YMg2Pd4In [R-3m, #166] by r²SCAN (remark: metallic, and in good metals electrons carry most of the heat) -> bulk-to-shear modulus ratio 3.70, compressional wave velocity 4.28 km/s, shear sound velocity 1.91 km/s, Debye-averaged speed of sound 2.15 km/s, characteristic Debye temperature Θ 246 K, κ_ph,min 0.66 W m-1 K-1
Y2Pt2O7 [Fd-3m] by r²SCAN -> vibrational free energy at 50 K 70 meV per atom, vibrational free energy at 100 K 69 meV per atom, vibrational free energy at 200 K 61 meV per atom, vibrational free energy at 298 K 46 meV per atom, vibrational free energy at 600 K -35 meV per atom, vibrational free energy at 1000 K -197 meV per atom